{"formula": "AsTeSe", "sg": "C2/m", "xc": "r²SCAN+rVV10", "b-axis hole effective mass [m0]": 0.16, "mh at 5° to the (001) plane normal [m0]": 0.21, "hole eff. mass (5° from a) [m0]": 0.59}
{"formula": "double perovskite RuNiLa2O6", "xc": "r²SCAN+U", "hole eff. mass (14° from c) [m0]": 2.0, "effective hole mass along a direction tilted 14° from the normal to the b–c plane [m0]": 5.3, "b-axis hole effective mass [m0]": 7.4}
{"formula": "SnLiKSe2", "sg": "C2/m", "xc": "r²SCAN+rVV10", "effective hole mass along a direction tilted 7° from the normal to the b–c plane [m0]": 0.86, "hole eff. mass (7° from c) [m0]": 1.5, "b-axis hole effective mass [m0]": 4.2}
{"formula": "IrP3O9", "sg": "Cc", "xc": "r2SCAN", "effective hole mass along a direction tilted 12° from the normal to the b–c plane [m0]": 2.3, "b-axis hole effective mass [m0]": 17, "hole eff. mass (12° from c) [m0]": 19}